{"compound": "orthorhombic TaSn22GdO48", "space_group": "#35", "method": "r2SCANh", "conventional cell volume [Å³]": 1741, "number of atoms in the cell": 144}